Crystal, Space group, Method, Cell volume (Z = 2) [Å³], Volume per atom [Å³]
BeCd₂SSe₂, Imm2, PET-OMat-S (machine-learned potential), 285.1, 23.76